Simulation summary

Hg₂SeTe (Pmm2) by r2SCAN meta-GGA -> cell volume V 389.5 Å³, number of formula units Z 3
CaMgYWO6 (Cm) by HSE06 hybrid DFT -> cell volume V 248.9 Å³, number of atoms in the cell 20, volume per atom 12.44 Å³
MoW₃O₁₂ (Im-3m) by CHGNet 0.3.0 (machine-learned potential) -> unit cell volume 460.0 Å³, number of formula units Z 2
alpha-MoSi₂ (I4/mmm) by vdW-DF2 -> volume of the unit cell 86.58 Å³, number of formula units Z 2
MgHfAs₂ (R-3m) by SevenNet-l3i5 (machine-learned potential) -> volume of the unit cell (hexagonal axes, 12 atoms) 247.1 Å³, volume per atom 20.59 Å³
Sr₂Cu₃Al₆ (P-62m) by r2SCAN meta-GGA -> conventional cell volume 218.6 Å³, number of formula units Z 1
InGaAl4As6 (C222) by PET-OMat-S (machine-learned potential) -> unit cell volume 587.8 Å³, number of atoms in the cell 24
SrCa₃Zn₂N₄ (Amm2) by DFT (PBEsol) -> volume of the conventional unit cell 330.2 Å³, number of formula units Z 2
Hf₄Ir₃RhAs₄ (P-43m) by LAK -> unit cell volume (12 atoms) 229.6 Å³
Tb₃CuGeSe₇ (P6₃) by HSE06 hybrid DFT -> conventional cell volume 561.4 Å³, number of formula units Z 2
KTaP₂ (I-42d) by DFT (PBEsol) -> conventional cell volume (Z = 4) 485.8 Å³, volume per atom 30.36 Å³
Na₂CuF₄ (P2₁/c) by r2SCAN meta-GGA -> cell volume (Z = 2) 166.6 Å³
face-centered cubic Cu by revTPSS -> cell volume (4 atoms) 45.27 Å³, volume per atom 11.32 Å³
Mg2SnSiN4 (I-42m) by r²SCAN+D3(BJ) -> unit cell volume (16 atoms) 190.9 Å³
W₄VB₆ (Cmmm) by DFT (PBEsol) -> unit-cell volume 211.4 Å³, number of formula units Z 2
ZrSn3Se8 (R-3m) by PET-OMAD-S (machine-learned potential) -> volume of the conventional unit cell (hexagonal axes) 936.0 Å³, number of formula units Z 3, volume per atom 26.00 Å³
defect chalcopyrite ZnIn₂Te₄ by WC -> unit-cell volume 453.6 Å³, number of atoms in the cell 14, volume per atom 32.40 Å³
BaRh3Bi2 (P6/mmm) by r2SCAN meta-GGA -> unit cell volume 136.8 Å³, number of formula units Z 1
BaSr₂Ag₃O₆ (C2/m) by HSE06 hybrid DFT -> unit-cell volume (24 atoms) 372.2 Å³
CaFe₃O₅ (C2/m) by r2SCAN meta-GGA -> unit-cell volume 408.6 Å³, number of atoms in the cell 36, volume per atom 11.35 Å³
Na₂LiInI₄ (I4/mmm) by DFT (PBEsol) -> cell volume V (16 atoms) 533.7 Å³
Cs₂MnF₂Cl₄ (I4/mmm) by WC -> unit cell volume 486.7 Å³, number of formula units Z 2
CsNa₂Li₃Bi₂ (P3m1) by DFT (PBEsol) -> cell volume 253.8 Å³, number of formula units Z 1
ordered Mg₀.₂₅Zn₀.₇₅Te (P3m1) by HSE06 hybrid DFT -> unit cell volume (8 atoms) 241.4 Å³, volume per atom 30.18 Å³